Calculated properties

rock-salt YbS (space group Fm-3m)
functional: vdW-DF2
isotropic shear modulus: 43.6 GPa
isotropic Young's modulus: 103 GPa
isotropic Poisson's ratio: 0.181
elastic constant C11: 134 GPa
elastic constant C12: 13.6 GPa
elastic constant C13: 13.6 GPa

PbFeO(BO3) (space group Pnma)
functional: MS2
isotropic shear modulus: 47.2 GPa
isotropic Young's modulus: 119 GPa
isotropic Poisson's ratio: 0.266
elastic constant C11: 84.9 GPa
elastic constant C12: 39.1 GPa
elastic constant C13: 88.4 GPa